First-principles data

Al2Cl2IBr3 (space group P1) | r²SCAN+D3(BJ) | mean distance from I to its 2 nearest neighbours 2.703 Å